| formula | symmetry | system | lab value | theory | remark | result |
|---|---|---|---|---|---|---|
| orthorhombic Sr₂Mg₅Ag₅ intermetallic | Pmmm | - | - | DFT (r2SCAN) | - | nearest neighbours (Mg–Ag) 2.85 Å; nearest neighbours (Ag–Ag) 2.86 Å; nearest neighbours (Sr–Ag) 3.37 Å |
| SrAl2Cl8 | P2/c | - | - | r²SCAN+rVV10 | - | layer spacing in the crystal 6.70 Å; shortest contact between layers 3.68 Å |
| škáchaite (CaCoC₂O₆) | - | - | - | r²SCAN+U | - | energy above hull 3 meV/atom; density 3.39 g/cm³ |
| omega-Nb | P6/mmm | - | Nb (Im-3m): plasma energy 7.91 eV (from infrared Drude fit, optical) | DFT (r2SCAN) | - | unscreened plasma energy of free electrons 6.57 eV; least unscreened plasma energy over polarisations 5.65 eV; lowest plasmon 20.53 eV; plasmonic quality −ε1/ε2 at 633 nm 0.31; sunlight absorbed by an opaque piece 30 %; daylight through a 10 nm film 15 % |
| orthorhombic calcium bismuth tantalum oxide (Ca₂BiTaO₆) | Cmc2₁ | - | - | DFT (r2SCAN) | - | electron effective mass 0.91 electron masses |
| monoclinic Zn₂Si₂SbAs₃ | C2 | C-for-Sb substitution, in the growth that favours it most | - | r²SCAN with HSE06 band edges | - | formation energy with Fermi level at valence band top (charge +1) 3.00 eV; formation energy with Fermi level at valence band top (charge 0) 2.53 eV; formation energy with Fermi level at valence band top (charge -1) 2.55 eV |
| rhombohedral lithium calcium phosphide (Li₄CaP₂) | R3̄m | - | - | r²SCAN shifted to the HSE06 gap | - | refractive index at long wavelengths 2.60; electronic permittivity 6.76; refractive index at 589 nm 2.90; birefringence at long wavelengths 0.131; birefringence at 589 nm 0.227; onset of direct absorption at 1 per μm 2.97 eV |
| tetragonal gallium aluminum antimonide (Ga₂Al₃Sb₅) | I4̄m2 | - | - | M06 | - | computed smallest direct gap 1.646 eV |
| trigonal BiBaPO₆ | P312 | - | - | DFT (PBEsol) | without LO-TO splitting | highest zone-center phonon 694 cm⁻¹ |
| W5B21 | P63/m | - | - | AM05 | - | bulk modulus 299 GPa |
| 2H-TaSe2 | P63/mmc | - | - | r²SCAN+rVV10 | - | field gradient Vzz (Ta) -18.3 ×10²¹ V/m²; field gradient's asymmetry (Ta) 0.05; quadrupole coupling size (Ta) 1403 MHz; highest NQR line (Ta) 301 MHz; field gradient Vzz (Se) -6.28 ×10²¹ V/m²; field gradient's asymmetry (Se) 0.03 |
| tetragonal strontium zinc nitride (Sr₂ZnN₂) | I4/mmm | Zn on the Sr site, in the growth that favours it most | - | r²SCAN with HSE06 band edges | - | formation energy with Fermi level at valence band top (charge +2) 3.21 eV; formation energy with Fermi level at valence band top (charge +1) 3.22 eV; formation energy with Fermi level at valence band top (charge 0) 2.39 eV; formation energy with Fermi level at valence band top (charge -1) 4.41 eV; formation energy with Fermi level at valence band top (charge -2) 6.46 eV |